CeNbO4 (C2/c), (010) surface, 5.6 Å film by PBEsol+SOC (remark: doubtful: differences from other cells or methods may come from unequal k-meshes, smearings or other settings) -> magnitude of the largest atomic orbital magnetic moment 0.995 Bohr magnetons